- L10 NiFe in P4/mmm: WC conventional cell volume 21.79 Å³, number of atoms in the cell 2, volume per atom 10.89 Å³
- LaCo₂BGe in I4mm: LDA volume of the conventional unit cell (Z = 2) 144.6 Å³
- Te₃MoO₁₂ in P4/mmm: r2SCAN volume of the unit cell (16 atoms) 213.2 Å³, volume per atom 13.32 Å³
- Pb₃V₂O₇ in I4/mmm: PET-OMat-S (machine-learned potential) volume of the unit cell 329.3 Å³, number of formula units Z 2
- TiSe₂Cl₂ in P-1: rVV10 unit-cell volume 236.9 Å³, number of formula units Z 2
- Ag₁₆Cd₇SnSi₈S₃₂ in Cm: r2SCANh conventional cell volume (128 atoms) 2867 Å³
- NiV₃S₆ in P-1: r2SCAN unit-cell volume 167.1 Å³, number of formula units Z 1
- In₃GaSe₄ in P3m1: PBE+D3(BJ) unit cell volume 225.7 Å³, number of atoms in the cell 8, volume per atom 28.21 Å³